As measured, V3Ga (Pm-3n) has a Debye temperature of 310 K (0 K, calorimetric, argon-quenched from 1250 °C). We ran r²SCAN0 on A15 vanadium-gallium (Pm-3n, no. 223) and found that its Debye temperature is 494 K.